Li2V2SeS5 [P1, No. 1]
functional: MACE-MPA-0 (machine-learned potential)
unit cell volume: 239.2 Å³
number of formula units Z: 1

LiBa2Pt3 [R-3m, No. 166]
functional: rev-vdW-DF2
unit cell volume (hexagonal axes, Z = 3): 382.0 Å³

KMn3CuAs3 [P4mm, No. 99]
functional: r²SCAN
unit cell volume (16 atoms): 337.1 Å³

Ru (elemental ruthenium) [Cmcm, No. 63]
functional: MACE-MPA-0 (machine-learned potential)
unit cell volume: 55.46 Å³
number of atoms in the cell: 4